## Co2ScSnO6 [R3]
r2SCAN+U results
electrons per atom (filled shells, Co 3d): 7.1
band centre from the valence band top (filled shells, Co 3d): -2.41 eV
electrons per atom (filled shells, Sc 3d): 1.2
band centre from the valence band top (filled shells, Sc 3d): -3.28 eV
electrons per atom (filled shells, Sn 5s): 0.6
band centre from the valence band top (filled shells, Sn 5s): -6.69 eV

## Co5Pt7 [Cm]
PBEsol results
lattice constant a: 11.31 Å
lattice constant b: 3.761 Å
lattice constant c: 8.415 Å

## CdZnGe2As4 [I-4]
r2SCAN results
vibrational free energy (50 K): 30 meV/atom
vibrational free energy (100 K): 26 meV/atom
vibrational free energy (200 K): 5 meV/atom
vibrational free energy (298 K): -26 meV/atom
vibrational free energy (600 K): -165 meV/atom
vibrational free energy (1000 K): -408 meV/atom

## Ca3AlGa2Si2NbO14 [C2], uniaxial ε_[100] = +1%, ε⊥ = 0
r2SCAN results
energy relative to the unstrained cell: 0.602 meV/atom
uniaxial stress, positive in tension: 1.569 GPa

## spinel Y2MgS4, p-type carriers
r2SCAN+SOC results
highest power factor over relaxation time (with a coefficient of at least 100 microvolt per K, 300 K): 13 ×10¹⁰ W/(m K² s)

## SrAl2SiO3N2 [P212121]
r2SCAN results
volume: 12.5 Å³ per atom

## Ca2Bi2O7 [Imma], conduction electrons
r2SCAN+SOC results
remark: The undoped crystal's own electrons and holes change the coefficient by 10 μV/K or more up to 10¹⁸ per cm³ at 900 K, and the second set's often at heavier doping and lower temperature too. Those values hang on the gap, and on giving electrons and holes the same relaxation time. r2SCAN usually makes a gap too narrow. HSE06 gives these bands a gap of 1.93 eV
highest power factor over relaxation time (300 K): 2.2 ×10¹⁰ W/(m K² s)
highest power factor over relaxation time (600 K): 6.1 ×10¹⁰ W/(m K² s)
highest power factor over relaxation time (900 K): 11 ×10¹⁰ W/(m K² s)

## NiMoO4·H2O [C2/c]
HSE06 results
computed least direct gap: 4.34 eV